DFT results

BaPd4BiP2 (P4/mmm) by r²SCAN → number of 5p electrons per barium atom in filled states 6.0, E_F-referenced center of mass of the occupied Ba 5p partial DOS -13.91 eV, number of 4d electrons per palladium atom in filled states 9.3, E_F-referenced center of mass of the occupied Pd 4d partial DOS -3.45 eV, number of 6s electrons per bismuth atom in filled states 1.8, E_F-referenced center of mass of the occupied Bi 6s partial DOS -11.17 eV
rhombohedral La2Mn2Ni15 (#166) by r²SCAN → number of 5d electrons per lanthanum atom in filled states 2.6, E_F-referenced center of mass of the occupied La 5d partial DOS -2.87 eV, number of 4f electrons per lanthanum atom in filled states 0.2, E_F-referenced center of mass of the occupied La 4f partial DOS -1.88 eV, number of 3d electrons per manganese atom in filled states 5.6, E_F-referenced center of mass of the occupied Mn 3d partial DOS -2.92 eV
L21 Au2GdIn by r²SCAN → number of 5d electrons per gadolinium atom in filled states 2.3, E_F-referenced center of mass of the occupied Gd 5d partial DOS -3.01 eV, number of 4f electrons per gadolinium atom in filled states 7.1, E_F-referenced center of mass of the occupied Gd 4f partial DOS -5.55 eV, number of 5d electrons per gold atom in filled states 9.6, E_F-referenced center of mass of the occupied Au 5d partial DOS -4.77 eV
monoclinic As2Be3O8 (#15) by r²SCAN → number of 4s electrons per arsenic atom in filled states 0.6, occupied As 4s band center relative to the valence band maximum -8.66 eV, number of 4p electrons per arsenic atom in filled states 1.2, occupied As 4p band center relative to the valence band maximum -4.79 eV, number of 2p electrons per oxygen atom in filled states 5.0, occupied O 2p band center relative to the valence band maximum -2.50 eV
Ni2PtAu (P4/mmm) by r²SCAN → number of 3d electrons per nickel atom in filled states 8.8, E_F-referenced center of mass of the occupied Ni 3d partial DOS -1.76 eV, number of 5d electrons per platinum atom in filled states 9.0, E_F-referenced center of mass of the occupied Pt 5d partial DOS -3.79 eV, number of 5d electrons per gold atom in filled states 9.7, E_F-referenced center of mass of the occupied Au 5d partial DOS -4.88 eV
La2Pt3 (Cmce) by r²SCAN → number of 5d electrons per lanthanum atom in filled states 2.1, E_F-referenced center of mass of the occupied La 5d partial DOS -3.03 eV, number of 4f electrons per lanthanum atom in filled states 0.2, E_F-referenced center of mass of the occupied La 4f partial DOS -2.66 eV, number of 5d electrons per platinum atom in filled states 8.9, E_F-referenced center of mass of the occupied Pt 5d partial DOS -3.53 eV
Ti6C2O2N (C2/m) by r²SCAN → number of 2p electrons per nitrogen atom in filled states 4.1, E_F-referenced center of mass of the occupied N 2p partial DOS -5.68 eV
cubic Ga12RhY4 (#229) by r²SCAN → number of 4d electrons per yttrium atom in filled states 2.3, E_F-referenced center of mass of the occupied Y 4d partial DOS -2.63 eV, number of 4d electrons per rhodium atom in filled states 8.3, E_F-referenced center of mass of the occupied Rh 4d partial DOS -2.68 eV, number of 4s electrons per gallium atom in filled states 1.1, E_F-referenced center of mass of the occupied Ga 4s partial DOS -6.30 eV
ZnRu2O6 (P321) by r²SCAN → number of 3d electrons per zinc atom in filled states 9.9, E_F-referenced center of mass of the occupied Zn 3d partial DOS -5.38 eV, number of 4d electrons per ruthenium atom in filled states 5.6, E_F-referenced center of mass of the occupied Ru 4d partial DOS -4.45 eV, number of 2p electrons per oxygen atom in filled states 4.9, E_F-referenced center of mass of the occupied O 2p partial DOS -4.10 eV
orthorhombic ClISn (#62) by r²SCAN+rVV10 → number of 5s electrons per tin atom in filled states 1.9, occupied Sn 5s band center relative to the valence band maximum -4.94 eV, number of 5p electrons per tin atom in filled states 1.5, number of 5p electrons per iodine atom in filled states 5.2, occupied I 5p band center relative to the valence band maximum -1.48 eV, number of 3p electrons per chlorine atom in filled states 5.4
Sr2RhCu3Sn4 (P-4m2) by r²SCAN → number of 5p electrons per tin atom in filled states 3.2, E_F-referenced center of mass of the occupied Sn 5p partial DOS -2.77 eV
CaPb2As2O6 (C2/m) by r²SCAN → number of 6s electrons per lead atom in filled states 1.8, occupied Pb 6s band center relative to the valence band maximum -6.59 eV, number of 6p electrons per lead atom in filled states 1.1, occupied Pb 6p band center relative to the valence band maximum -3.77 eV, number of 4s electrons per arsenic atom in filled states 1.2, occupied As 4s band center relative to the valence band maximum -7.75 eV
tetragonal Ag4SrY3 (#123) by r²SCAN → number of 4d electrons per yttrium atom in filled states 2.2, E_F-referenced center of mass of the occupied Y 4d partial DOS -1.72 eV, number of 4d electrons per silver atom in filled states 9.8, E_F-referenced center of mass of the occupied Ag 4d partial DOS -5.11 eV
monoclinic F5MoNa2 (#15) by r²SCAN+U → number of 4d electrons per molybdenum atom in filled states 3.8, occupied Mo 4d band center relative to the valence band maximum -2.58 eV, number of 2p electrons per fluorine atom in filled states 5.7, occupied F 2p band center relative to the valence band maximum -4.27 eV
CePd5Al2 (I4/mmm) by r²SCAN → number of 3p electrons per aluminum atom in filled states 2.2, E_F-referenced center of mass of the occupied Al 3p partial DOS -4.10 eV
SrAu4Sn (C2/m) by r²SCAN → number of 5d electrons per gold atom in filled states 9.7, E_F-referenced center of mass of the occupied Au 5d partial DOS -4.59 eV, number of 5s electrons per tin atom in filled states 1.7, E_F-referenced center of mass of the occupied Sn 5s partial DOS -7.37 eV, number of 5p electrons per tin atom in filled states 3.0, E_F-referenced center of mass of the occupied Sn 5p partial DOS -3.37 eV
monoclinic AuTe4V (#14) by r²SCAN+rVV10 → number of 5d electrons per gold atom in filled states 9.7, E_F-referenced center of mass of the occupied Au 5d partial DOS -4.47 eV, number of 3d electrons per vanadium atom in filled states 3.9, E_F-referenced center of mass of the occupied V 3d partial DOS -1.58 eV, number of 5s electrons per tellurium atom in filled states 1.9, E_F-referenced center of mass of the occupied Te 5s partial DOS -11.84 eV
tetragonal CSb2Ti6 (#139) by r²SCAN → number of 5p electrons per antimony atom in filled states 3.8, E_F-referenced center of mass of the occupied Sb 5p partial DOS -4.25 eV
PbInCl3 (R-3) by r²SCAN+rVV10 → number of 3p electrons per chlorine atom in filled states 5.4, occupied Cl 3p band center relative to the valence band maximum -2.93 eV
trigonal B2Ga2K2O7 (#150) by r²SCAN → number of 2p electrons per boron atom in filled states 1.0, occupied B 2p band center relative to the valence band maximum -3.97 eV, number of 2p electrons per oxygen atom in filled states 5.0, occupied O 2p band center relative to the valence band maximum -2.22 eV
triclinic C13H7Cl3O3 (#2) by r²SCAN+rVV10 → number of 2p electrons per carbon atom in filled states 2.6, occupied C 2p band center relative to the valence band maximum -5.39 eV, number of 1s electrons per hydrogen atom in filled states 0.7, occupied H 1s band center relative to the valence band maximum -5.98 eV, number of 2p electrons per oxygen atom in filled states 4.4, occupied O 2p band center relative to the valence band maximum -4.70 eV
monoclinic C10H10CdCl2N2 (#14) by r²SCAN+rVV10 → number of 2p electrons per nitrogen atom in filled states 3.6, occupied N 2p band center relative to the valence band maximum -3.96 eV, number of 1s electrons per hydrogen atom in filled states 0.7, occupied H 1s band center relative to the valence band maximum -5.60 eV, number of 4d electrons per cadmium atom in filled states 10, occupied Cd 4d band center relative to the valence band maximum -6.20 eV
FeRh4ZnAl2 (P4/mmm) by r²SCAN → number of 3p electrons per aluminum atom in filled states 2.3, E_F-referenced center of mass of the occupied Al 3p partial DOS -4.00 eV
cubic Co2PtS4 (#227) by r²SCAN → number of 3d electrons per cobalt atom in filled states 7.7, E_F-referenced center of mass of the occupied Co 3d partial DOS -2.00 eV, number of 5d electrons per platinum atom in filled states 8.6, E_F-referenced center of mass of the occupied Pt 5d partial DOS -3.52 eV, number of 3p electrons per sulfur atom in filled states 4.4, E_F-referenced center of mass of the occupied S 3p partial DOS -4.63 eV